orthorhombic Ta2ZnO6, interstitial Si (Si_i) by r2SCAN, against HSE06's band edges => deepest defect transition level, from the nearer of the VBM and CBM 0.51 eV
CeTl2Sb2S6 (space group C2/m, #12) by r2SCAN+rVV10 => shortest Sb–S bond length 2.72 angstrom, shortest Ce–S bond length 2.73 angstrom, shortest Tl–S bond length 3.17 angstrom
PbNiCu2O4 (space group P2/m, #10), keeping the Cu2NiSnO4 lattice by PET-OMat-S (machine-learned potential) => min. optical phonon freq. at Γ (imag. as negative) 56.56 cm⁻¹
(100) Zn2Co5Fe surface (space group I4/mmm, #139), film thickness 9.8 Å by r²SCAN => total magnetic moment per atom 1.38 μB/atom